DFT results

r2SCAN+rVV10 gives ZrAt2Br (Cmcm) a main component Vzz of the EFG tensor at Zr of -10.7 ×10²¹ V/m², a η of the EFG at Zr of 0.30, an absolute value of eQV_zz/h at the zirconium nucleus of 45.7 MHz, a highest zero-field quadrupole resonance frequency of the Zr nuclei of 13.5 MHz, a main component Vzz of the EFG tensor at At of 43.6 ×10²¹ V/m² and a η of the EFG at At of 0.88. DFT-r2SCAN gives PdMo5Nb6 (Immm) a main component Vzz of the EFG tensor at Pd of 1.62 ×10²¹ V/m², a η of the EFG at Pd of 0.06, an absolute value of eQV_zz/h at the palladium nucleus of 25.9 MHz and a highest zero-field quadrupole resonance frequency of the Pd nuclei of 7.76 MHz. DFT-r2SCAN gives MoV2Nb8 (C2/m) a main component Vzz of the EFG tensor at V of -0.57 ×10²¹ V/m², a η of the EFG at V of 0.94, an absolute value of eQV_zz/h at the vanadium nucleus of 0.716 MHz, a highest zero-field quadrupole resonance frequency of the V nuclei of 0.139 MHz, a main component Vzz of the EFG tensor at Mo of -2.12 ×10²¹ V/m² and a η of the EFG at Mo of 0.08. DFT-r2SCAN gives Pd4BaSbAs2 (P4/mmm) a main component Vzz of the EFG tensor at Ba of -1.44 ×10²¹ V/m², a η of the EFG at Ba of 0.00, an absolute value of eQV_zz/h at the barium nucleus of 8.19 MHz, a highest zero-field quadrupole resonance frequency of the Ba nuclei of 4.10 MHz, a main component Vzz of the EFG tensor at Sb of 5.09 ×10²¹ V/m² and a η of the EFG at Sb of 0.00. DFT-r2SCAN gives TiPTe (Immm) a main component Vzz of the EFG tensor at Te of 13.2 ×10²¹ V/m² and a η of the EFG at Te of 0.50. DFT-r2SCAN gives Gd2B3C2 (Cmmm) a main component Vzz of the EFG tensor at Gd of 15.1 ×10²¹ V/m², a η of the EFG at Gd of 0.51, an absolute value of eQV_zz/h at the gadolinium nucleus of 462 MHz, a highest zero-field quadrupole resonance frequency of the Gd nuclei of 241 MHz, a main component Vzz of the EFG tensor at C of -1.05 ×10²¹ V/m² and a η of the EFG at C of 0.78. DFT-r2SCAN predicts that Ir4Fe3W2 (C2/m) has a main component Vzz of the EFG tensor at W of 4.76 ×10²¹ V/m² and a η of the EFG at W of 0.87. DFT-r2SCAN predicts that MnLiKS2 (I-4m2) has a main component Vzz of the EFG tensor at K of -0.08 ×10²¹ V/m², a η of the EFG at K of 0.04, an absolute value of eQV_zz/h at the potassium nucleus of 0.116 MHz, a highest zero-field quadrupole resonance frequency of the K nuclei of 0.058 MHz, a main component Vzz of the EFG tensor at Li of -0.007 ×10²¹ V/m² and a η of the EFG at Li of 0.02. DFT-r2SCAN gives ZrNa2KF8 (P2/m) a main component Vzz of the EFG tensor at K of 3.00 ×10²¹ V/m², a η of the EFG at K of 0.07, an absolute value of eQV_zz/h at the potassium nucleus of 4.37 MHz, a highest zero-field quadrupole resonance frequency of the K nuclei of 2.19 MHz, a main component Vzz of the EFG tensor at Na of -1.07 ×10²¹ V/m² and a η of the EFG at Na of 0.81. DFT-r2SCAN gives ScTiIr (P-62m) a main component Vzz of the EFG tensor at Sc of 1.62 ×10²¹ V/m², a η of the EFG at Sc of 0.51, an absolute value of eQV_zz/h at the scandium nucleus of 8.62 MHz, a highest zero-field quadrupole resonance frequency of the Sc nuclei of 1.80 MHz, a main component Vzz of the EFG tensor at Ti of -2.76 ×10²¹ V/m² and a η of the EFG at Ti of 0.07. DFT-r2SCAN gives Ni5Mg2B2As (P4/mbm) a main component Vzz of the EFG tensor at Mg of 1.47 ×10²¹ V/m², a η of the EFG at Mg of 0.11, an absolute value of eQV_zz/h at the magnesium nucleus of 7.06 MHz, a highest zero-field quadrupole resonance frequency of the Mg nuclei of 2.11 MHz, a main component Vzz of the EFG tensor at B of -0.52 ×10²¹ V/m² and a η of the EFG at B of 0.43. DFT-r2SCAN predicts that AgCs5F6 (C2/m) has a main component Vzz of the EFG tensor at Ag of -14.0 ×10²¹ V/m² and a η of the EFG at Ag of 0.04. r2SCAN+rVV10 gives CuC8H16S4Br (I4) a main component Vzz of the EFG tensor at Cu of 0.61 ×10²¹ V/m², a η of the EFG at Cu of 0.00, an absolute value of eQV_zz/h at the copper nucleus of 3.22 MHz, a highest zero-field quadrupole resonance frequency of the Cu nuclei of 1.61 MHz, a main component Vzz of the EFG tensor at S of -22.5 ×10²¹ V/m² and a η of the EFG at S of 0.69. r2SCAN+U+rVV10 predicts that MnTlAsI6 (P312) has a main component Vzz of the EFG tensor at As of 0.093 ×10²¹ V/m², a η of the EFG at As of 0.11, an absolute value of eQV_zz/h at the arsenic nucleus of 0.703 MHz, a highest zero-field quadrupole resonance frequency of the As nuclei of 0.352 MHz, a main component Vzz of the EFG tensor at I of 40.4 ×10²¹ V/m² and a η of the EFG at I of 0.85. DFT-r2SCAN gives Al3Ir2Mg2 (C2/m) a main component Vzz of the EFG tensor at Mg of -2.33 ×10²¹ V/m², a η of the EFG at Mg of 0.28, an absolute value of eQV_zz/h at the magnesium nucleus of 11.2 MHz and a highest zero-field quadrupole resonance frequency of the Mg nuclei of 3.32 MHz. DFT-r2SCAN predicts that Y8RuIn2 (C2/m) has a main component Vzz of the EFG tensor at Ru of -11.6 ×10²¹ V/m², a η of the EFG at Ru of 0.47, an absolute value of eQV_zz/h at the ruthenium nucleus of 129 MHz, a highest zero-field quadrupole resonance frequency of the Ru nuclei of 37.1 MHz, a main component Vzz of the EFG tensor at In of -4.94 ×10²¹ V/m² and a η of the EFG at In of 0.63. DFT-r2SCAN gives Mg3AgZn (Cmcm) a main component Vzz of the EFG tensor at Zn of 0.51 ×10²¹ V/m², a η of the EFG at Zn of 0.04, an absolute value of eQV_zz/h at the zinc nucleus of 1.50 MHz and a highest zero-field quadrupole resonance frequency of the Zn nuclei of 0.450 MHz. DFT-r2SCAN predicts that Ga2Ca8Si (C2/m) has a main component Vzz of the EFG tensor at Ga of -4.78 ×10²¹ V/m², a η of the EFG at Ga of 0.81, an absolute value of eQV_zz/h at the gallium nucleus of 19.8 MHz and a highest zero-field quadrupole resonance frequency of the Ga nuclei of 10.9 MHz. r2SCAN+rVV10 predicts that C10H18P2Sn (C2/c) has a main component Vzz of the EFG tensor at Sn of 0.41 ×10²¹ V/m², a η of the EFG at Sn of 0.09, a main component Vzz of the EFG tensor at P of -8.74 ×10²¹ V/m² and a η of the EFG at P of 0.29. DFT-r2SCAN gives Zn4CoY (F-43m) a main component Vzz of the EFG tensor at Zn of -1.11 ×10²¹ V/m², a η of the EFG at Zn of 0.00, an absolute value of eQV_zz/h at the zinc nucleus of 3.27 MHz and a highest zero-field quadrupole resonance frequency of the Zn nuclei of 0.982 MHz. DFT-r2SCAN gives Cu2Mn2Ca3As4 (P-3m1) a main component Vzz of the EFG tensor at Mn of -0.91 ×10²¹ V/m², a η of the EFG at Mn of 0.00, an absolute value of eQV_zz/h at the manganese nucleus of 7.25 MHz, a highest zero-field quadrupole resonance frequency of the Mn nuclei of 2.17 MHz, a main component Vzz of the EFG tensor at Cu of 9.22 ×10²¹ V/m² and a η of the EFG at Cu of 0.00. DFT-r2SCAN predicts that cubic rubidium tetrahydroborate (F-43m) has a main component Vzz of the EFG tensor at Rb of 0.00 ×10²¹ V/m², a main component Vzz of the EFG tensor at B of 0.00 ×10²¹ V/m², a main component Vzz of the EFG tensor at H of 1.79 ×10²¹ V/m², a η of the EFG at H of 0.00, an absolute value of eQV_zz/h at the hydrogen nucleus of 0.123 MHz and a highest zero-field quadrupole resonance frequency of the H nuclei of 0.093 MHz. DFT-r2SCAN predicts that PdMg4Y (Pmma) has a main component Vzz of the EFG tensor at Y of 4.76 ×10²¹ V/m², a η of the EFG at Y of 0.13, a main component Vzz of the EFG tensor at Pd of -3.72 ×10²¹ V/m², a η of the EFG at Pd of 0.70, an absolute value of eQV_zz/h at the palladium nucleus of 59.3 MHz and a highest zero-field quadrupole resonance frequency of the Pd nuclei of 16.5 MHz. r2SCAN+U predicts that Fe4MgP12O36 (P1) has a main component Vzz of the EFG tensor at Mg of -0.69 ×10²¹ V/m², a η of the EFG at Mg of 0.51, an absolute value of eQV_zz/h at the magnesium nucleus of 3.34 MHz and a highest zero-field quadrupole resonance frequency of the Mg nuclei of 0.958 MHz. DFT-r2SCAN gives Zn11Mg17Si (Cm) a main component Vzz of the EFG tensor at Si of -0.70 ×10²¹ V/m² and a η of the EFG at Si of 0.46. r2SCAN+U gives PuBaTlCl6 (Cc) a main component Vzz of the EFG tensor at Tl of 1.36 ×10²¹ V/m², a η of the EFG at Tl of 0.47, a main component Vzz of the EFG tensor at Ba of 6.58 ×10²¹ V/m², a η of the EFG at Ba of 0.17, an absolute value of eQV_zz/h at the barium nucleus of 37.6 MHz and a highest zero-field quadrupole resonance frequency of the Ba nuclei of 18.9 MHz. DFT-r2SCAN gives YbHCl (P4/nmm) a main component Vzz of the EFG tensor at H of 0.028 ×10²¹ V/m², a η of the EFG at H of 0.00, an absolute value of eQV_zz/h at the hydrogen nucleus of 0.0019 MHz, a highest zero-field quadrupole resonance frequency of the H nuclei of 0.0014 MHz, a main component Vzz of the EFG tensor at Cl of -1.55 ×10²¹ V/m² and a η of the EFG at Cl of 0.00. r2SCAN+U+rVV10 gives MoSeCl3 (C2/c) a main component Vzz of the EFG tensor at Mo of -4.78 ×10²¹ V/m², a η of the EFG at Mo of 0.59, an absolute value of eQV_zz/h at the molybdenum nucleus of 2.54 MHz, a highest zero-field quadrupole resonance frequency of the Mo nuclei of 0.721 MHz, a main component Vzz of the EFG tensor at Se of 27.4 ×10²¹ V/m² and a η of the EFG at Se of 0.22. r2SCAN+U predicts that Ni5TiP6O24 (R3) has a main component Vzz of the EFG tensor at Ti of 0.09 ×10²¹ V/m², a η of the EFG at Ti of 0.00, an absolute value of eQV_zz/h at the titanium nucleus of 0.553 MHz and a highest zero-field quadrupole resonance frequency of the Ti nuclei of 0.119 MHz. DFT-r2SCAN predicts that Rh3Th (Pm-3m) has a main component Vzz of the EFG tensor at Th of 0.00 ×10²¹ V/m², a main component Vzz of the EFG tensor at Rh of -8.48 ×10²¹ V/m² and a η of the EFG at Rh of 0.00. DFT-r2SCAN predicts that In2Mg2SrBa2 (R-3m) has a main component Vzz of the EFG tensor at In of 3.93 ×10²¹ V/m², a η of the EFG at In of 0.00, an absolute value of eQV_zz/h at the indium nucleus of 73.4 MHz and a highest zero-field quadrupole resonance frequency of the In nuclei of 12.2 MHz. DFT-r2SCAN gives Ni3Fe5Y2B2 (P6mm) a main component Vzz of the EFG tensor at Ni of 2.81 ×10²¹ V/m², a η of the EFG at Ni of 0.01, an absolute value of eQV_zz/h at the nickel nucleus of 11.0 MHz, a highest zero-field quadrupole resonance frequency of the Ni nuclei of 5.51 MHz, a main component Vzz of the EFG tensor at B of -0.27 ×10²¹ V/m² and a η of the EFG at B of 0.00.